Simulation summary

According to r2SCAN, La2Te4O11 (space group C2/c) has a calculated band gap of 3.87 eV.
At the r²SCAN+rVV10 level, α-MoTe₂ (T/K = 300) shows a cubic forces at classical thermal displacements percent of harmonic of 13, a four phonon percent of heat carrying phonons scattering of 3 and a tunnelling percent of conductivity of 0.00.
At the r2SCAN level, Au₂CaGa₂ (space group No. 129) shows a colour CIELAB (L*) of 88, a colour CIELAB (a*) of -2, a colour CIELAB (b*) of 4 and a colour CIELAB (C*) of 5.
According to r2SCAN, NO₂Y₃ (space group No. 62) has a daylight through a 10 nm film of 81 %, a width of hyperbolic range of 0.00 eV and a mean interband ε2 from 800 to 2500 nm of 5.5.
According to r²SCAN+rVV10, Cs₂HgI₄ (space group No. 11) has an elastic constant (C11) of 18.0 GPa, an elastic constant (C12) of 5.3 GPa, an elastic constant (C13) of 7.7 GPa, an elastic constant (C22) of 19.7 GPa, an elastic constant (C23) of 5.8 GPa and an elastic constant (C33) of 22.9 GPa.
According to r2SCAN, OZn (space group No. 156) has a nearest neighbours (Zn–O) of 1.97 Å.
According to r2SCAN, Fe₅V₃ (space group No. 65) has a shear modulus of 98.1 GPa, a Young's modulus of 239 GPa, a Poisson ratio of 0.22, a density of 7.28 g/cm³, a hydrostatic bulk modulus of 143 GPa and a universal anisotropy index of 0.07.
At the r²SCAN with HSE06 band edges level, a tin vacancy in O₆SnTi₂ (space group No. 162) shows a transition level above valence band (+1/0) of 1.06 eV, a transition level below conduction band (+1/0) of 2.42 eV, a transition level above valence band (0/-4) of 1.28 eV and a transition level below conduction band (0/-4) of 2.20 eV.